First-principles data

## Nb2WAu [Cmmm]
r²SCAN results
CIE 1976 lightness: 82
a* (CIELAB colour): -1
CIE 1976 b* coordinate: 4
C* (CIELAB color): 4

## orthorhombic TaNi3
r2SCAN+rVV10 results
magnetization M: 0.00 μB per atom